Calculated properties

CaGe4O4 (I41/amd) was studied in DFT-HSE06, where its volume of the conventional unit cell equals 840.8 Å³, its number of atoms in the cell equals 36 and its volume per atom equals 23.36 Å³.

Cu1 Ir1 Mo1 W1 (No. 47) was studied in DFT-PBEsol, where its volume of the conventional unit cell (Z = 1) equals 56.29 Å³.

Within DFT-r2SCAN, Al2 Au1 Rb1 Te4 (No. 10) is found to have a volume of the conventional unit cell (8 atoms) of 327.5 Å³.

Within DFT-r2SCAN, Sr2YNbO6 (P21/c) is found to have a volume of the conventional unit cell of 282.0 Å³, a number of formula units Z of 2 and a volume per atom of 14.10 Å³.

Within PET-OMAD-S (machine-learned potential), Cu4 Ti1 (No. 62) is found to have a volume of the conventional unit cell of 243.3 Å³, a number of atoms in the cell of 20 and a volume per atom of 12.17 Å³.

Ag8 Au1 F6 (No. 147) was studied in DFT-r2SCAN, where its volume of the conventional unit cell (15 atoms) equals 232.5 Å³.

Within SevenNet-l3i5 (machine-learned potential), Ru5Co (P-3m1) is found to have a volume of the conventional unit cell (Z = 2) of 162.3 Å³.

Within PET-OMat-S+D3(BJ) (machine-learned potential), Hf1 S8 Se4 Sn4 Zr1 (No. 8) is found to have a volume of the conventional unit cell of 836.1 Å³ and a number of formula units Z of 2.

In3 Ir1 (No. 62) was studied in DFT-r2SCAN, where its volume of the conventional unit cell equals 334.4 Å³ and its number of atoms in the cell equals 16.

Within DFT-r2SCAN, vanadium dioxide (VO2) (No. 119) is found to have a volume of the conventional unit cell of 274.6 Å³, a number of atoms in the cell of 24 and a volume per atom of 11.44 Å³.

BePt4S5 (P-4m2) was studied in DFT-r2SCAN, where its volume of the conventional unit cell equals 356.4 Å³ and its number of atoms in the cell equals 20.

perovskite praseodymium scandate was studied in DFT-PBEsol, where its volume of the conventional unit cell (Z = 4) equals 258.0 Å³ and its volume per atom equals 12.90 Å³.

Br1 N3 Pb1 (No. 11) was studied in DFT-PBEsol, where its volume of the conventional unit cell (Z = 2) equals 177.4 Å³.

Within DFT-r2SCAN, TiNbZr4Zn6 (I4/mmm) is found to have a volume of the conventional unit cell of 418.3 Å³, a number of formula units Z of 2 and a volume per atom of 17.43 Å³.

Within HSE06+D3, SiSSe (Ima2) is found to have a volume of the conventional unit cell of 341.1 Å³ and a number of atoms in the cell of 12.

Within rigid-ion Morse (force field), magnesium titanate perovskite (No. 62) is found to have a volume of the conventional unit cell of 201.6 Å³ and a number of atoms in the cell of 20.